{"formula": "lanthanum cobaltite (LaCoO₃)", "sg": "R-3c", "xc": "r2SCAN+U", "m_e* (∥ ab) [m_e]": 0.78, "electron effective mass along [001] [m_e]": 0.83}